First-principles data

LDA run on AlBNP in Pmm2 finished: conventional cell volume = 43.33 Å³, number of formula units Z = 1
r2SCAN run on SrRhAs in P2₁3 finished: conventional cell volume = 278.2 Å³, number of atoms in the cell = 12
r2SCAN run on Cu₂SiP₂ in Pmmm finished: conventional cell volume = 75.76 Å³, number of formula units Z = 1
PBEsol run on BaPbHf₂O₆ in P4/mmm finished: conventional cell volume (Z = 1) = 141.0 Å³
SCAN run on ordered Ga₀.₂₅Al₀.₇₅As₀.₇₅Sb₀.₂₅ in P3m1 finished: conventional cell volume (8 atoms) = 194.6 Å³
HSE12s run on Zr₆C₂O in P3̄1m finished: conventional cell volume (Z = 1) = 150.8 Å³, volume per atom = 16.75 Å³
r2SCAN run on Pa2ZnSi2 in P4/mbm finished: conventional cell volume = 196.0 Å³, number of atoms in the cell = 10
PET-OMat-S (machine-learned potential) run on CdCu2 in I4/mmm finished: conventional cell volume (6 atoms) = 88.72 Å³
r2SCAN run on NbFe4 in I4/mmm finished: conventional cell volume = 129.5 Å³, number of formula units Z = 2
r2SCAN run on YBO₃ in Cmcm finished: conventional cell volume (Z = 12) = 654.0 Å³
PBEsol run on TaSn in P6/mmm finished: conventional cell volume (6 atoms) = 135.5 Å³
r2SCAN run on CoIr₃Ga₂Al₂ in Pn3̄m finished: conventional cell volume (Z = 2) = 212.0 Å³
HSE06 run on SrNiP in P6̄m2 finished: conventional cell volume (3 atoms) = 59.29 Å³, volume per atom = 19.76 Å³
r2SCAN run on ordered ZnS₀.₄Se₀.₂Te₀.₄ in R3m finished: conventional cell volume (hexagonal axes, 30 atoms) = 710.8 Å³
r2SCAN run on LuMgIn₂ in P4/mmm finished: conventional cell volume = 91.76 Å³, number of formula units Z = 1
r2SCAN run on Nb₃Te in Pm3̄n finished: conventional cell volume = 146.4 Å³, number of atoms in the cell = 8
r2SCAN run on ScHf₃N₂ in P3̄m1 finished: conventional cell volume (12 atoms) = 187.0 Å³
PET-OMat-S (machine-learned potential) run on CaIr₂SiGe in I4mm finished: conventional cell volume = 176.2 Å³, number of atoms in the cell = 10, volume per atom = 17.62 Å³
PBEsol run on MgNi2Pd9Te2 in P4mm finished: conventional cell volume (14 atoms) = 217.4 Å³
r2SCAN+D4 run on Sr₂CuO₂Cl₂ in I4/mmm finished: conventional cell volume = 244.6 Å³, number of atoms in the cell = 14
optB88-vdW run on YWN₃ in Cmcm finished: conventional cell volume = 273.6 Å³, number of atoms in the cell = 20
PET-OMat-S (machine-learned potential) run on TaRuNiCo in Pmmm finished: conventional cell volume = 52.44 Å³, number of atoms in the cell = 4
MACE-MPA-0 (machine-learned potential) run on Cs₂KIrH₆ in Fm3̄m finished: conventional cell volume (40 atoms) = 697.4 Å³
PBE run on Hf₂Ru₅N₇ in C2/m finished: conventional cell volume = 289.5 Å³, number of atoms in the cell = 28
r2SCAN run on Ba₃SrMg₂Te₂O₁₂ in R3m finished: conventional cell volume (hexagonal axes) = 793.2 Å³, number of formula units Z = 3, volume per atom = 13.22 Å³
LDA run on 3R-MoTe₂ finished: conventional cell volume (hexagonal axes) = 224.0 Å³, number of formula units Z = 3
r2SCAN run on Ta₆VCr₂Co₃ in Immm (remark: doubtful) finished: conventional cell volume (24 atoms) = 350.9 Å³
PBEsol run on Mg₆S₄SeTe in P3m1 finished: conventional cell volume = 296.6 Å³, number of formula units Z = 1, volume per atom = 24.72 Å³
r2SCAN run on V₆FeCo in P4/mmm finished: conventional cell volume = 99.44 Å³, number of formula units Z = 1
PET-OMat-S (machine-learned potential) run on AlSc3N4 in Pmmm finished: conventional cell volume = 86.80 Å³, number of formula units Z = 1
r2SCAN run on PrOsGe in P4/nmm finished: conventional cell volume (6 atoms) = 130.0 Å³
PBEsol run on HfVAu₄ in P4/mmm finished: conventional cell volume = 102.2 Å³, number of formula units Z = 1